Simulation summary

| Compound | Space group | Theory | 300 K lattice-scattering resistivity in the basal plane [μΩ cm] | Phonon-induced electrical resistivity in the c direction at 300 K [μΩ cm] | Electron-phonon coupling constant λ | Electron mean free path at 300 K [nm] |
|---|---|---|---|---|---|---|
| Cu$_{2}$MgSr | R3m | DFT (r2SCAN) | 11.12 | 26.98 | 0.347 | 10.99 |
| BaCa2Mg | P4/mmm | DFT (r2SCAN) | 37.37 | 42.91 | 0.449 | 6.018 |